[r²SCAN] CeGeOSe2 (space group P21/m): energy above hull = 29 meV/atom, cohesive energy = 4.95 eV/atom, states at Fermi level = 0.76 per eV per atom, unenhanced Sommerfeld coefficient = 8.95 mJ/(mol K²), density = 6.24 g/cm³
[r²SCAN] Rh2Ir (space group Immm): energy above hull = 0.0 meV/atom, cohesive energy = 6.03 eV/atom, states at Fermi level = 1.04 per eV per atom, unenhanced Sommerfeld coefficient = 7.38 mJ/(mol K²), density = 15.9 g/cm³, formation energy with spin-orbit coupling = -0.038 eV/atom